We ran r2SCAN meta-GGA on Ba5(AsO4)3S [P21/m, No. 11] and found that its valence band effective density of states Nv at 300 K is 1.6e+20 cm^-3, its valence-band separation Ev1 − Ev2 within the VBM spin channel is 0.21 eV and its energy offset to the valence-band maximum of the other spin channel is 0.33 eV.

When Na5FeF8 [Cmmm, No. 65] is calculated with r2SCAN+U, the valence band effective density of states Nv at 300 K is 9.1e+20 cm^-3, the valence-band separation Ev1 − Ev2 within the VBM spin channel is 0.23 eV and the energy offset to the valence-band maximum of the other spin channel is 0.60 eV.

We ran r2SCAN+rVV10 on Rb4Dy3NpS8 [R-3m, No. 166] and found that its valence band effective density of states Nv at 300 K is 1e+20 cm^-3, its valence-band separation Ev1 − Ev2 within the VBM spin channel is 0.00 eV and its energy offset to the valence-band maximum of the other spin channel is 1.75 eV.

We ran r2SCAN+rVV10 on Cs2CaPuCl6 [Fm-3m, No. 225] and found that its valence band effective density of states Nv at 300 K is 2.6e+21 cm^-3 and its valence-band separation Ev1 − Ev2 within the VBM spin channel is 0.00 eV.

When MgMn5Ti(PO4)6 [P1, No. 1] is calculated with r2SCAN+U, the valence band effective density of states Nv at 300 K is 1e+21 cm^-3, the valence-band separation Ev1 − Ev2 within the VBM spin channel is 0.48 eV and the energy offset to the valence-band maximum of the other spin channel is 0.70 eV.

When Cs3CoBr5 [I4/mcm, No. 140] is calculated with r2SCAN+U+rVV10, the valence band effective density of states Nv at 300 K is 4.7e+20 cm^-3, the valence-band separation Ev1 − Ev2 within the VBM spin channel is 0.00 eV and the energy offset to the valence-band maximum of the other spin channel is 0.01 eV.

When Sr2YCu2MnO7 [Ima2, No. 46] is calculated with r2SCAN+U, the valence band effective density of states Nv at 300 K is 1.3e+20 cm^-3, the valence-band separation Ev1 − Ev2 within the VBM spin channel is 0.00 eV and the energy offset to the valence-band maximum of the other spin channel is 0.01 eV.

When Cs2CeScSe4 [P-3m1, No. 164] is calculated with r2SCAN+rVV10, the valence band effective density of states Nv at 300 K is 9.3e+20 cm^-3, the valence-band separation Ev1 − Ev2 within the VBM spin channel is 1.55 eV and the energy offset to the valence-band maximum of the other spin channel is 1.52 eV.

We ran r2SCAN+U on Sr18Co12O35 [P1, No. 1] and found that its valence band effective density of states Nv at 300 K is 1.5e+20 cm^-3, its valence-band separation Ev1 − Ev2 within the VBM spin channel is 0.26 eV and its energy offset to the valence-band maximum of the other spin channel is 0.11 eV.

We ran r2SCAN+rVV10 on CuC10N3H9Cl2 [C2, No. 5] and found that its valence band effective density of states Nv at 300 K is 7.5e+20 cm^-3, its valence-band separation Ev1 − Ev2 within the VBM spin channel is 0.31 eV and its energy offset to the valence-band maximum of the other spin channel is 0.02 eV.

We ran r2SCAN+U on GdCrVO6 [Cc, No. 9] and found that its valence band effective density of states Nv at 300 K is 6.5e+20 cm^-3, its valence-band separation Ev1 − Ev2 within the VBM spin channel is 0.00 eV and its energy offset to the valence-band maximum of the other spin channel is 1.03 eV.

When CsCuVCl6 [C2, No. 5] is calculated with r2SCAN+U+rVV10, the valence band effective density of states Nv at 300 K is 7.9e+20 cm^-3, the valence-band separation Ev1 − Ev2 within the VBM spin channel is 0.02 eV and the energy offset to the valence-band maximum of the other spin channel is 0.32 eV.

We ran r2SCAN+U on Ni2Mn3V(PO4)6 [P1, No. 1] and found that its valence band effective density of states Nv at 300 K is 4.6e+20 cm^-3, its valence-band separation Ev1 − Ev2 within the VBM spin channel is 0.01 eV and its energy offset to the valence-band maximum of the other spin channel is 0.03 eV.

We ran r2SCAN+U on Ce4O3Cl4 [Pmm2, No. 25] and found that its valence band effective density of states Nv at 300 K is 1.3e+20 cm^-3, its valence-band separation Ev1 − Ev2 within the VBM spin channel is 1.01 eV and its energy offset to the valence-band maximum of the other spin channel is 0.05 eV.

When Mn3SnO8 [P63mc] is calculated with r2SCAN+U, the valence band effective density of states Nv at 300 K is 4.8e+20 cm^-3, the valence-band separation Ev1 − Ev2 within the VBM spin channel is 0.00 eV and the energy offset to the valence-band maximum of the other spin channel is 0.17 eV.

We ran r2SCAN+U on Rb2LiVF6 [Fm-3m, No. 225] and found that its valence band effective density of states Nv at 300 K is 1.4e+21 cm^-3 and its valence-band separation Ev1 − Ev2 within the VBM spin channel is 0.00 eV.